r2SCAN+rVV10 predicts that NaSrPuCl6 (P-31c) has an E_hull of 56 meV per atom, a cohesive energy of 4.14 eV atom⁻¹, a D_calc of 3.59 g/cm^3 and a formation energy per atom including spin-orbit coupling of -2.504 eV atom⁻¹.
r2SCAN+U gives MnB4O7 (Cmcm) an E_hull of 31 meV per atom and a D_calc of 3.71 g/cm^3.
r2SCAN+rVV10 predicts that monoclinic Br2HLaO (#11) has an E_hull of 31 meV per atom, a cohesive energy of 4.72 eV atom⁻¹ and a D_calc of 5.08 g/cm^3.
r2SCAN+rVV10 gives trigonal LiTbTe2 (#164) (remark: 4f levels left out) an E_hull of 0.0 meV per atom, a D_calc of 6.17 g/cm^3 and a formation energy per atom including spin-orbit coupling of -1.516 eV atom⁻¹.
r2SCAN+rVV10 predicts that tetragonal ordered Ba0.5Ca0.5S (#129) has an E_hull of 90 meV per atom, a cohesive energy of 5.03 eV atom⁻¹ and a D_calc of 3.56 g/cm^3.
r2SCAN+rVV10 predicts that monoclinic DyS6Sb2Tl3 (#12) (remark: 4f levels left out) has an E_hull of 26 meV per atom, a D_calc of 6.56 g/cm^3 and a formation energy per atom including spin-orbit coupling of -0.798 eV atom⁻¹.
DFT (r2SCAN) predicts that monoclinic Be6N4OSr (#15) has an E_hull of 0.0 meV per atom, a cohesive energy of 5.40 eV atom⁻¹ and a D_calc of 3.57 g/cm^3.
DFT (r2SCAN) gives trigonal Ba3CdO9Re2 (#164) an E_hull of 13 meV per atom, a cohesive energy of 5.52 eV atom⁻¹, a D_calc of 8.24 g/cm^3 and a formation energy per atom including spin-orbit coupling of -2.324 eV atom⁻¹.
Measurements on CdBr2 (R-3m) find a cohesive energy of 2.25 eV per atom (heats of formation) and a density of 5192 kg/m³, or 5.192 g/cm³ (298 K). r2SCAN+rVV10 gives CdCl2-type CdBr2 (R-3m) an E_hull of 0.0 meV per atom, a cohesive energy of 2.48 eV atom⁻¹ and a D_calc of 5.24 g/cm^3.
DFT (r2SCAN) predicts that weberite-type calcium pyroantimonate has an E_hull of 0.0 meV per atom, a cohesive energy of 5.01 eV atom⁻¹, a D_calc of 5.17 g/cm^3 and a formation energy per atom including spin-orbit coupling of -2.352 eV atom⁻¹.
r2SCAN+rVV10 predicts that Ba2BiTaS6 (C2/m) has an E_hull of 82 meV per atom, a cohesive energy of 4.87 eV atom⁻¹, a D_calc of 5.50 g/cm^3 and a formation energy per atom including spin-orbit coupling of -1.453 eV atom⁻¹.
r2SCAN+rVV10 gives CaRe3(OH)3S4·3H2O (P-3) an E_hull of 0.0 meV per atom, a cohesive energy of 4.53 eV atom⁻¹, a D_calc of 5.02 g/cm^3 and a formation energy per atom including spin-orbit coupling of -1.188 eV atom⁻¹.
r2SCAN+rVV10 predicts that monoclinic InCmCl6 (#5) has an E_hull of 68 meV per atom, a cohesive energy of 3.81 eV atom⁻¹, a D_calc of 4.14 g/cm^3, a total magnetic moment of 7 μB per formula unit and a formation energy per atom including spin-orbit coupling of -1.967 eV atom⁻¹.
r2SCAN+U predicts that monoclinic CrCuO8P2 (#11) has an E_hull of 53 meV per atom and a D_calc of 3.99 g/cm^3.
r2SCAN+U gives Ni3PdO6 (R3) an E_hull of 27 meV per atom and a D_calc of 6.48 g/cm^3.
DFT (r2SCAN) predicts that tetragonal Ba3Br2F4 (#139) has an E_hull of 5 meV per atom, a cohesive energy of 5.05 eV atom⁻¹ and a D_calc of 5.07 g/cm^3.
r2SCAN+U gives triclinic Co3CrLa4O12 (#2) an E_hull of 0.0 meV per atom and a D_calc of 7.16 g/cm^3.
r2SCAN+rVV10 gives trigonal Cl6MgPbRb (#163) an E_hull of 90 meV per atom, a cohesive energy of 3.23 eV atom⁻¹, a D_calc of 3.15 g/cm^3 and a formation energy per atom including spin-orbit coupling of -1.684 eV atom⁻¹.
DFT (r2SCAN) predicts that rhombohedral cesium beryllium borate fluoride (#155) has an E_hull of 0.0 meV per atom, a cohesive energy of 5.79 eV atom⁻¹ and a D_calc of 3.36 g/cm^3.
r2SCAN+rVV10 gives triclinic Br2PtTe (#2) an E_hull of 3 meV per atom, a cohesive energy of 3.30 eV atom⁻¹, a D_calc of 7.47 g/cm^3 and a formation energy per atom including spin-orbit coupling of -0.375 eV atom⁻¹.
r2SCAN+U predicts that monoclinic O8P2PbV (#12) has an E_hull of 0.0 meV per atom, a D_calc of 4.82 g/cm^3 and a formation energy per atom including spin-orbit coupling of -2.356 eV atom⁻¹.
r2SCAN+rVV10 predicts that TlIrH2Cl8 (P-1) has an E_hull of 41 meV per atom, a cohesive energy of 2.86 eV atom⁻¹, a D_calc of 4.17 g/cm^3 and a formation energy per atom including spin-orbit coupling of -0.766 eV atom⁻¹.
DFT (r2SCAN) gives orthorhombic Cu2Se2Sr (#70) an E_hull of 106 meV per atom, a cohesive energy of 3.87 eV atom⁻¹ and a D_calc of 5.76 g/cm^3.
DFT (r2SCAN) predicts that tetragonal BaCuLaO4 (#107) has an E_hull of 21 meV per atom, a cohesive energy of 5.46 eV atom⁻¹ and a D_calc of 6.82 g/cm^3.
r2SCAN+rVV10 gives tetragonal C6H2Ag2N2O4 (#78) an E_hull of 264 meV per atom, a cohesive energy of 5.24 eV atom⁻¹ and a D_calc of 3.80 g/cm^3.
DFT (r2SCAN) predicts that trigonal AcBe2H8Na (#147) has an E_hull of 15 meV per atom, a cohesive energy of 2.95 eV atom⁻¹, a D_calc of 3.27 g/cm^3 and a formation energy per atom including spin-orbit coupling of -0.373 eV atom⁻¹.
DFT (r2SCAN) predicts that monoclinic LuAM (#14) has an E_hull of 42 meV per atom, a cohesive energy of 6.99 eV atom⁻¹ and a D_calc of 7.76 g/cm^3.
Experimentally, Mg3N2 (Ia-3) has a cohesive energy of 442.96 kcal/mol (enthalpy of atomisation at 298.15 K) and a density of 2.71 g/cm³ (specific gravity). DFT (r2SCAN) gives hexagonal trimagnesium dinitride (#194) an E_hull of 67 meV per atom, a cohesive energy of 3.80 eV atom⁻¹ and a D_calc of 2.68 g/cm^3.
r2SCAN+rVV10 gives monoclinic Bi2Cs3P3S12 (#14) an E_hull of 0.0 meV per atom, a cohesive energy of 3.53 eV atom⁻¹, a D_calc of 3.81 g/cm^3 and a formation energy per atom including spin-orbit coupling of -0.749 eV atom⁻¹.
r2SCAN+rVV10 predicts that monoclinic Cl2Pb3Te2 (#12) has an E_hull of 78 meV per atom, a cohesive energy of 3.25 eV atom⁻¹, a D_calc of 6.42 g/cm^3 and a formation energy per atom including spin-orbit coupling of -0.738 eV atom⁻¹.
r2SCAN+U+rVV10 predicts that Na2MoCl6 (R-3) has an E_hull of 20 meV per atom and a D_calc of 2.68 g/cm^3.
r2SCAN+rVV10 gives orthorhombic CaCdK2P2 (#72) an E_hull of 0.0 meV per atom, a cohesive energy of 2.82 eV atom⁻¹ and a D_calc of 2.91 g/cm^3.